## tetragonal LuUCu4Si4 (P4/mmm)
r2SCAN meta-GGA results
size of the Cu NMR quadrupolar coupling CQ: 7.27 MHz
highest ν_NQR(Cu): 3.99 MHz

## Sc3CrS6 (R-3)
r2SCAN meta-GGA results
size of the S NMR quadrupolar coupling CQ: 8.67 MHz
highest ν_NQR(S): 4.45 MHz

## tetragonal NaSr2LaTi4O12 (P-42m)
r2SCAN meta-GGA results
size of the La NMR quadrupolar coupling CQ: 43.1 MHz
highest ν_NQR(La): 9.23 MHz
Vzz(Ti): -1.01 ×10²¹ V/m²
asymmetry parameter of the electric field gradient at Ti: 0.56
size of the Ti NMR quadrupolar coupling CQ: 6.02 MHz
highest ν_NQR(Ti): 1.25 MHz

## monoclinic Na2C6O6S2Cl4·2H2O (P21/c)
r2SCAN+rVV10 results
size of the S NMR quadrupolar coupling CQ: 3.08 MHz
highest ν_NQR(S): 1.62 MHz

## monoclinic CsCuSbSe3 (P21/m)
r2SCAN+rVV10 results
size of the Cu NMR quadrupolar coupling CQ: 22.6 MHz
highest ν_NQR(Cu): 12.5 MHz
Vzz(Sb): -1.20 ×10²¹ V/m²
asymmetry parameter of the electric field gradient at Sb: 0.70
size of the Sb NMR quadrupolar coupling CQ: 15.7 MHz
highest ν_NQR(Sb): 4.36 MHz

## tetragonal Ta6VMo (I4/mmm)
r2SCAN meta-GGA results
size of the Mo NMR quadrupolar coupling CQ: 1.05 MHz
highest ν_NQR(Mo): 0.316 MHz

## monoclinic CsRbSiOSeS (C2/m)
r2SCAN+rVV10 results
size of the Rb NMR quadrupolar coupling CQ: 13.3 MHz
highest ν_NQR(Rb): 6.67 MHz
Vzz(Si): 3.23 ×10²¹ V/m²
asymmetry parameter of the electric field gradient at Si: 0.37
Vzz(O): 6.57 ×10²¹ V/m²
asymmetry parameter of the electric field gradient at O: 0.79

## monoclinic Cs2HfCl4F2 (C2/m)
r2SCAN+rVV10 results
size of the Hf NMR quadrupolar coupling CQ: 3019 MHz
highest ν_NQR(Hf): 647 MHz
Vzz(F): 1.51 ×10²¹ V/m²
asymmetry parameter of the electric field gradient at F: 0.29

## NaBa3PdO6 (R-3c)
r2SCAN meta-GGA results
size of the Ba NMR quadrupolar coupling CQ: 67.6 MHz
highest ν_NQR(Ba): 36.8 MHz
Vzz(O): 11.3 ×10²¹ V/m²
asymmetry parameter of the electric field gradient at O: 0.19
size of the O NMR quadrupolar coupling CQ: 7.01 MHz
highest ν_NQR(O): 2.09 MHz

## monoclinic KAm2NbO6 (C2/m)
r2SCAN meta-GGA results
size of the Nb NMR quadrupolar coupling CQ: 66.6 MHz
highest ν_NQR(Nb): 11.1 MHz

## ScNbSnC (P63mc)
r2SCAN meta-GGA results
size of the Nb NMR quadrupolar coupling CQ: 9.76 MHz
highest ν_NQR(Nb): 1.63 MHz
Vzz(Sn): -30.9 ×10²¹ V/m²
asymmetry parameter of the electric field gradient at Sn: 0.00
Vzz(C): -0.05 ×10²¹ V/m²
asymmetry parameter of the electric field gradient at C: 0.00

## hexagonal LaPtCu (P63/mmc)
r2SCAN meta-GGA results
size of the Cu NMR quadrupolar coupling CQ: 37.3 MHz
highest ν_NQR(Cu): 18.6 MHz

## hexagonal Nb6MnAl2 (P-62m)
r2SCAN meta-GGA results
size of the Al NMR quadrupolar coupling CQ: 8.40 MHz
highest ν_NQR(Al): 2.52 MHz

## tetragonal Sr4GeS5 (I4)
r2SCAN+rVV10 results
size of the Ge NMR quadrupolar coupling CQ: 71.1 MHz
highest ν_NQR(Ge): 11.9 MHz

## trigonal SrUHfS6 (P-31c)
r2SCAN+rVV10 results
size of the S NMR quadrupolar coupling CQ: 2.35 MHz
highest ν_NQR(S): 1.24 MHz

## tetragonal MgRh4Zn2In (P4/mmm)
r2SCAN meta-GGA results
size of the In NMR quadrupolar coupling CQ: 7.71 MHz
highest ν_NQR(In): 1.28 MHz

## BaSrNbO4 (I4mm)
r2SCAN meta-GGA results
size of the Sr NMR quadrupolar coupling CQ: 29.5 MHz
highest ν_NQR(Sr): 4.92 MHz
Vzz(Nb): 2.28 ×10²¹ V/m²
asymmetry parameter of the electric field gradient at Nb: 0.00
size of the Nb NMR quadrupolar coupling CQ: 17.6 MHz
highest ν_NQR(Nb): 2.94 MHz

## monoclinic KMgInAs2 (C2/m)
r2SCAN+rVV10 results
size of the Mg NMR quadrupolar coupling CQ: 4.11 MHz
highest ν_NQR(Mg): 1.16 MHz
Vzz(In): 11.8 ×10²¹ V/m²
asymmetry parameter of the electric field gradient at In: 0.48
size of the In NMR quadrupolar coupling CQ: 219 MHz
highest ν_NQR(In): 35.9 MHz

## C7H10BrNO4S (P-1)
r2SCAN+rVV10 results
size of the S NMR quadrupolar coupling CQ: 8.32 MHz
highest ν_NQR(S): 4.26 MHz
Vzz(Br): 73.5 ×10²¹ V/m²
asymmetry parameter of the electric field gradient at Br: 0.13
size of the Br NMR quadrupolar coupling CQ: 549 MHz
highest ν_NQR(Br): 275 MHz

## SrMg3(CO3)4 (R32)
r2SCAN meta-GGA results
size of the Mg NMR quadrupolar coupling CQ: 1.98 MHz
highest ν_NQR(Mg): 0.591 MHz

## rhombohedral Zr2V3Rh (R-3m)
r2SCAN meta-GGA results
size of the V NMR quadrupolar coupling CQ: 1.39 MHz
highest ν_NQR(V): 0.287 MHz
Vzz(Rh): 0.65 ×10²¹ V/m²
asymmetry parameter of the electric field gradient at Rh: 0.00

## TaMn2Pd8 (C2/m)
r2SCAN meta-GGA results
size of the Mn NMR quadrupolar coupling CQ: 10.7 MHz
highest ν_NQR(Mn): 2.85 MHz

## tetragonal Cs2Pb(NO3)2Cl2 (I41/amd)
r2SCAN meta-GGA results
size of the Cl NMR quadrupolar coupling CQ: 16.3 MHz
highest ν_NQR(Cl): 8.29 MHz

## orthorhombic Li2ZnGeO4 (lithium zinc germanate) (Pmn21)
r2SCAN meta-GGA results
size of the Zn NMR quadrupolar coupling CQ: 6.62 MHz
highest ν_NQR(Zn): 1.82 MHz
Vzz(Ge): 0.55 ×10²¹ V/m²
asymmetry parameter of the electric field gradient at Ge: 0.32
size of the Ge NMR quadrupolar coupling CQ: 2.62 MHz
highest ν_NQR(Ge): 0.433 MHz